We ran mBJ on double perovskite Ba2NiWO6 (remark: other calculations of this phase find no net moment) and found that its net magnetisation is 2.0 μB per formula unit.